First-principles data

According to DFT (r2SCAN), cubic Co4RhV (No. 216) (remark: doubtful) has a mass per unit volume of 9.015 g cm⁻³, an avg. NN distance r_NN of 2.462 Å, a cell parameter a of 6.596 Å and an average distance from the V site to its 16 nearest neighbors of 2.765 Å.
According to DFT (r2SCAN), tetragonal Al3AgAs2Te2 (No. 115) has a mass per unit volume of 4.64 g cm⁻³, an energy above the lowest-energy combination of other phases of 34 meV per atom and a cohesion energy of 3.49 eV/atom.
At the DFT (r2SCAN) level, tetragonal Sc2La2BaO7 (No. 139) shows a mass per unit volume of 5.88 g cm⁻³, an energy above the lowest-energy combination of other phases of 19 meV per atom and a cohesion energy of 6.82 eV/atom.
At the DFT (r2SCAN) level, tetragonal Cu2BaO2 (No. 141) shows a mass per unit volume of 5.97 g cm⁻³, an energy above the lowest-energy combination of other phases of -4 meV per atom and a cohesion energy of 4.58 eV/atom.
According to DFT (r2SCAN), rhombohedral Sn16RbSi3Sb3 (No. 160) has a mass per unit volume of 5.04 g cm⁻³, an energy above the lowest-energy combination of other phases of 172 meV per atom and a cohesion energy of 3.14 eV/atom.
According to r²SCAN+rVV10, orthorhombic AuCsC8 (No. 47) has a mass per unit volume of 4.91 g cm⁻³, an energy above the lowest-energy combination of other phases of 79 meV per atom, a cohesion energy of 6.63 eV/atom and a Fermi-level density of states of 0.04 per eV per atom.
At the DFT (r2SCAN) level, orthorhombic AlNb (No. 65) shows a mass per unit volume of 5.97 g cm⁻³, an energy above the lowest-energy combination of other phases of 49 meV per atom, a cohesion energy of 5.36 eV/atom and a Fermi-level density of states of 0.41 per eV per atom.
At the DFT (r2SCAN) level, cubic In4RhCo3 (No. 229) shows a mass per unit volume of 9.65 g cm⁻³, an energy above the lowest-energy combination of other phases of 188 meV per atom, a cohesion energy of 3.66 eV/atom and a Fermi-level density of states of 0.36 per eV per atom.
At the DFT (r2SCAN) level, monoclinic GaInAg2O4 (No. 12) shows a mass per unit volume of 7.23 g cm⁻³, an energy above the lowest-energy combination of other phases of 28 meV per atom and a cohesion energy of 4.10 eV/atom.
At the DFT (r2SCAN) level, orthorhombic Al2CeN3 (No. 36) shows a mass per unit volume of 5.02 g cm⁻³, an energy above the lowest-energy combination of other phases of 102 meV per atom and a cohesion energy of 5.81 eV/atom.
At the DFT (r2SCAN) level, triclinic Nb24InLa7O72 (No. 1) (spin polarisation off) shows a mass per unit volume of 5.12 g cm⁻³ and a cohesion energy of 6.79 eV/atom.
At the r²SCAN+rVV10 level, Se60Si40 glass (remark: a learned potential made the glass) shows a mass density ρ_m of 3.203 g cm⁻³, a tensile modulus of 17.824 GPa, an average coordination number of 2.803, a bond length (mean) of 2.302 Å and an energy of formation ΔE_f of -0.334 eV/atom.